Simulation summary

P-type carriers in sulvanite-type Cu₃VTe₄ in P4̄3m was studied in HSE06 + spin-orbit coupling, where its Seebeck coefficient at 900 K (doping 1e+18 per cm³) equals 529 μV/K, its Seebeck coefficient at 900 K (doping 1e+19 per cm³) equals 423 μV/K, its Seebeck coefficient at 900 K (doping 1e+20 per cm³) equals 237 μV/K and its Seebeck coefficient at 900 K (doping 1e+21 per cm³) equals 93 μV/K.
Pt₆Cu₅Si in Immm was studied in DFT (r2SCAN), where its field gradient Vzz (Si) equals -0.97 ×10²¹ V/m² and its field gradient's asymmetry (Si) equals 0.32.
La₂Ge₂Bi in Cmmm was studied in r2SCAN+rVV10, where its field gradient Vzz (La) equals 4.71 ×10²¹ V/m², its field gradient's asymmetry (La) equals 0.62, its quadrupole coupling size (La) equals 23.5 MHz, its highest NQR line (La) equals 4.82 MHz, its field gradient Vzz (Ge) equals -12.4 ×10²¹ V/m² and its field gradient's asymmetry (Ge) equals 0.28.
Within DFT (r2SCAN), Y₃Zn₂In₄ in C2/m is found to have a mean Bader basin volume (Y) of 17.8 Å³, a mean Bader basin volume (Zn) of 21.2 Å³ and a mean Bader basin volume (In) of 28.7 Å³.